1. MoS2 (0001) [R3m] on 6H SiC (0001)B: r2SCAN+rVV10 W_sep 0.71 J m-2, shortest film–substrate distance 2.27 Å, interface dipole Δ -0.10 eV
2. La (111) on a CuAl2-structured Ta2Si (101) substrate: r2SCAN+rVV10 W_sep 3.04 J m-2, adhesion energy W_ad (capped at twice the metal's surface energy) 1.70 J m-2, contact angle θ 0 degrees, equilibrium interface separation d_eq 2.31 Å